DFT results

Within r²SCAN+U, V5W3O20 in P-1, No. 2 is found to have a nearest neighbours (V–O) of 1.59 Å and a nearest neighbours (W–O) of 1.73 Å.

ZnSb in Imm2 was studied in r²SCAN+rVV10, where its wavelength (dip in reflectance) equals 440 nm and its reflectance (dip in reflectance) equals 38 %.

Within HSE06 + SOC, p-type conduction in CdInSbSe in R3m, No. 160 is found to have a highest power factor over relaxation time (300 K) of 3.2 ×10¹⁰ W/(m K² s), a highest power factor over relaxation time (600 K) of 8.8 ×10¹⁰ W/(m K² s) and a highest power factor over relaxation time (900 K) of 15 ×10¹⁰ W/(m K² s).

Within r²SCAN+rVV10, VCo3P3 in Pbam, No. 55 (spin polarization neglected) is found to have a volume of 11.9 Å³ per atom.

AlSe in P-6m2, No. 187 was studied in HSE06 hybrid DFT, where its calculated least direct gap equals 2.94 eV and its calculated band gap with spin-orbit coupling equals 1.88 eV.

Within r²SCAN+U, Sr3Mn2O6 in R-3c, No. 167 is found to have an effective density of valence states at 300 K of 4.7e+20 per cm³, a distance to the next valence band of its spin of 0.00 eV and a distance to the valence top of the other spin of 1.27 eV.

Within r2SCAN meta-GGA, Hf2Pd9Pt in P4/mmm, No. 123 is found to have a mean interband ε2 from 800 to 2500 nm of 32.

Within r2SCAN meta-GGA, a random alloy of Lu0.25Sc0.75VO4 in I41/amd is found to have a volume of 12.0 Å³ per atom.

BiCd2O2(AsO4) in Cmc21 was studied in r2SCAN meta-GGA, where its distance to the next valence band equals 0.00 eV.

MgPb3Sn2Te6 in P3m1, No. 156 was studied in r2SCAN meta-GGA, where its lowest optical phonon at the zone centre (negative if imaginary) equals 21.84 cm⁻¹.

CePtIn4 in Cmcm, No. 63 was studied in r2SCAN meta-GGA, where its log moment slope with log volume equals 0.41 and its hydrostatic bulk modulus equals 76.4 GPa.

Within r2SCAN meta-GGA, La6MgGa in I4/mmm, No. 139 is found to have a states at the Fermi level per eV per atom of its element (La 5d) of 0.74, a states at the Fermi level per eV per atom of its element (La 4f) of 0.098, a states at the Fermi level per eV per atom of its element (Ga 4s) of 0.020 and a states at the Fermi level per eV per atom of its element (Ga 4p) of 0.66.

CaNi2Si in Cmcm, No. 63 was studied in r2SCAN meta-GGA, where its interband ε2 (0.5 eV) equals 20, its interband ε2 (0.75 eV) equals 16, its interband ε2 (1 eV) equals 21, its interband ε2 (1.25 eV) equals 21, its interband ε2 (1.5 eV) equals 17 and its interband ε2 (2 eV) equals 16.

W2MoTe6 in C2/m, No. 12 was studied in rev-vdW-DF2, where its density of states within about 0.2 eV of the Fermi level equals 0.476 states/eV per atom.

Within r²SCAN+rVV10, MnAsSe4 in C2/m, No. 12 is found to have a shear modulus of 20.7 GPa, a Young's modulus of 52.5 GPa, a Poisson ratio of 0.27, a density of 5.55 g/cm³, a hydrostatic bulk modulus of 30.6 GPa and a universal anisotropy index of 4.6.

Within r2SCAN meta-GGA, LaCoP2 in P4/nmm, No. 129 is found to have a quadrupole coupling size (Co) of 14.9 MHz and a highest NQR line (Co) of 3.19 MHz.